DFT results

monoclinic Rb2CuMnI6 [Cm]
functional: r²SCAN+U+rVV10
E_f: -0.9 eV/atom

SrCaGe [Pnma]
functional: HSEsol
E_f: -0.7 eV/atom

rhombohedral Ge5Te6 [R-3m]
functional: MS-B86bl
remark: doubtful: it includes the strain energy of another functional's geometry
E_f: -0.1 eV/atom

Au3InSb2 [I4/mmm]
functional: r²SCAN
E_f: -0.1 eV/atom

hexagonal Zr6WSb2 [P-62m]
functional: optB86b-vdW
E_f: -0.4 eV/atom

orthorhombic perovskite cadmium metastannate
functional: r²SCAN
E_f: -1.6 eV/atom

monoclinic Mo2Re2SSe7 [Cm]
functional: r²SCAN+D3(BJ)
E_f: -0.5 eV/atom

rhombohedral Ti6GaC [R-3]
functional: rev-vdW-DF2
remark: doubtful: it includes the strain energy of another functional's geometry
E_f: -0.4 eV/atom

orthorhombic lead(II) formate [P212121]
functional: r²SCAN+rVV10
E_f: -1.1 eV/atom

rhombohedral Cd3Zn2SSe4 [R3m]
functional: HSE
E_f: -0.8 eV/atom

cubic Ni3CoS4 [P-43m]
functional: r²SCAN
E_f: -0.4 eV/atom

monoclinic AuBi2Sb2 [C2/m]
functional: r²SCAN+rVV10
E_f: 0.0 eV/atom

orthorhombic manganese metagermanate [Pbca]
functional: PBE0
E_f: -1.9 eV/atom

tetragonal Ca2MgCu3As4 [P-4m2]
functional: r²SCAN
E_f: -0.7 eV/atom

rhombohedral GeSbTe3 [R-3]
functional: rMS-RPBEl
remark: doubtful: it includes the strain energy of another functional's geometry
E_f: -0.1 eV/atom

rhombohedral MgNb2O4 [R3m]
functional: r²SCAN+rVV10
E_f: -2.5 eV/atom

monoclinic NbAsS5 [C2]
functional: r²SCAN+rVV10
E_f: -0.5 eV/atom

triclinic NiRh3Ir [P-1]
functional: r²SCAN
E_f: 0.0 eV/atom

orthorhombic neodymium scandate [Pnma]
functional: optB88-vdW
E_f: -3.8 eV/atom

rhombohedral HfSeH2 [R3m]
functional: LDA
E_f: -0.9 eV/atom

hexagonal Cr12P7 [P-6]
functional: r²SCAN
E_f: -0.4 eV/atom

Ta5Te [P4/mmm], no spin
functional: r²SCAN
E_f: 0.0 eV/atom

Ba2MgO3 [Immm]
functional: SevenNet-0 (machine-learned potential)
E_f: -2.3 eV/atom

Tl2Co3ScF12 [C2/m]
functional: r²SCAN+U
E_f: -2.6 eV/atom

Au2P2Se3S [P1]
functional: rev-vdW-DF2
remark: doubtful: it includes the strain energy of another functional's geometry
E_f: 0.0 eV/atom

Nb4S5 [Cmc21]
functional: r²SCAN+rVV10
E_f: -1.2 eV/atom

LaY3Pd4 [Pm]
functional: r²SCAN
E_f: -0.9 eV/atom

orthorhombic Cs2LiAlAs2 [Ibam]
functional: r²SCAN+rVV10
E_f: -0.8 eV/atom

Y3C2 [P-3m1]
functional: rev-vdW-DF2
E_f: -0.4 eV/atom

rhombohedral LaAgO3 [R-3c]
functional: r²SCAN
E_f: -1.9 eV/atom

triclinic EuV2O2F8 [P-1]
functional: r²SCAN+rVV10
E_f: -3.3 eV/atom

orthorhombic caesium zinc phosphate [Pna21]
functional: r²SCAN
E_f: -2.3 eV/atom